Simulation summary

Within r2SCAN+U, triclinic Mn3O4F2 [P-1, #2] is found to have a 11 component of the elastic stiffness tensor in Voigt notation of 270 GPa, a 12 component of the elastic stiffness tensor in Voigt notation of 137 GPa, a 13 component of the elastic stiffness tensor in Voigt notation of 130 GPa, a 22 component of the elastic stiffness tensor in Voigt notation of 251 GPa, a 23 component of the elastic stiffness tensor in Voigt notation of 111 GPa and a 33 component of the elastic stiffness tensor in Voigt notation of 329 GPa.